DFT results

* Pm-3m BaSnO3(100) on P63mc CdS(10-10): r2SCAN+rVV10 with HSE06 band edges valence offset (film less substrate) -1.52 eV, conduction offset (film less substrate) -1.13 eV
* Sr4Nb2O9 (P63/m), holes: HSE06 + SOC Seebeck coefficient at 900 K (doping 1e+18 per cm³) 824 μV/K, Seebeck coefficient at 900 K (doping 1e+19 per cm³) 626 μV/K, Seebeck coefficient at 900 K (doping 1e+20 per cm³) 428 μV/K, Seebeck coefficient at 900 K (doping 1e+21 per cm³) 229 μV/K
* barium palladium selenide BaPd2Se4 (P2_1/m), n-type conduction: r2SCAN + SOC (remark: The undoped crystal's own electrons and holes change the coefficient by 10 μV/K or more up to 10¹⁸ per cm³ at 600 K and up to 10¹⁹ at 900 K, and the second set's often at heavier doping and lower temperature too. Those values hang on the gap, and on giving electrons and holes the same relaxation time. r2SCAN usually makes a gap too narrow. HSE06 gives these bands a gap of 1.09 eV) Seebeck coefficient at 600 K (doping 1e+18 per cm³) -523 μV/K, Seebeck coefficient at 600 K (doping 1e+19 per cm³) -347 μV/K, Seebeck coefficient at 600 K (doping 1e+20 per cm³) -160 μV/K, Seebeck coefficient at 600 K (doping 1e+21 per cm³) -35 μV/K
* zinc-blende beryllium selenide, v_Be center, optimal growth conditions for forming the defect: r2SCAN with HSE06 band edges (remark: further charges may be stable) formation energy with Fermi level in mid gap 0.84 eV
* O11 P3 V2 (P-1): r2SCAN+U shear modulus 50.6 GPa, Young's modulus 127 GPa, Poisson ratio 0.26, density 3.12 g/cm³, hydrostatic bulk modulus 83.8 GPa, universal anisotropy index 0.71
* Sr-Au compound Sr3Au2 (P4/mbm): r2SCAN plasma frequency 2.60 eV, rms Fermi velocity 3.26 ×10⁵ m/s, resistivity times mean free path 26.2 ×10⁻¹⁶ Ω m², lowest plasma frequency 2.53 eV, highest plasma frequency 2.74 eV, resistivity times mean free path along best axis 25.4 ×10⁻¹⁶ Ω m²
* Sr2GaAlSe5 (Cmc21), Li on Sr's site, site 4a at 0 0.12 0: r2SCAN+rVV10 with HSE06 band edges (remark: further charges may be stable) transition level above valence band (0/-1) 0.53 eV, transition level below conduction band (0/-1) 1.74 eV
* V4MnFe2 (P4/mmm): r2SCAN bulk modulus 101 GPa
* MoCoB (Pnma), (210) surface, ending in B over Mo: r2SCAN outer atoms move out from slab middle (B) -0.13 Å
* B1 Si2 Ti6 (P-62m): r2SCAN vibrational free energy (50 K) 53 meV/atom, vibrational free energy (100 K) 52 meV/atom, vibrational free energy (200 K) 44 meV/atom, vibrational free energy (298 K) 27 meV/atom, vibrational free energy (600 K) -65 meV/atom, vibrational free energy (1000 K) -244 meV/atom
* TiRhPt4 (C2/m): r2SCAN elastic constant (C44) 101 GPa, elastic constant (C55) 98.8 GPa, elastic constant (C66) 107 GPa, elastic constant (C15) 29.2 GPa, elastic constant (C25) -32.8 GPa, elastic constant (C35) 2.3 GPa
* strontium rhodium iridium silicide Sr2RhIr3Si4 (P-4m2): r2SCAN mean Bader charge (Sr) 1.38 e, mean Bader charge (Rh) -0.83 e, mean Bader charge (Ir) -1.80 e, mean Bader charge (Si) 0.87 e